* BClBrI (space group P21/m): PET-OMat-S+D3(BJ) (machine-learned potential) ΔEf -0.77 eV/atom
* monoclinic Pb3MnBr6Cl2 (space group C2/m, #12): r2SCAN+U+rVV10 ΔEf -1.13 eV/atom